r2SCAN meta-GGA predicts that monoclinic AgHgPS₄ (space group Pc, no. 7) has a formation energy relative to the convex hull of 0.0 meV per atom, an energy of cohesion of 2.92 eV per atom, a density of 4.97 g/cc and a ΔEf with SOC of -0.275 eV per atom.